Calculated properties

Task: estimate the r2SCAN+rVV10 result for RaBaI3 (Cmc21).
Answer: formation energy -1.85 eV/atom

Q: What does DFT (PBE) give for HfVRu<sub>2</sub> (P4/mmm)?
A: The formation energy is -0.42 eV/atom.

Task: estimate the r2SCAN+rVV10 result for Cs<sub>2</sub>TlSbI<sub>6</sub> (C2/m).
Answer: formation energy -1.02 eV/atom

Task: estimate the DFT (PBE) result for KLi<sub>2</sub>P (Pmmn).
Answer: formation energy -0.57 eV/atom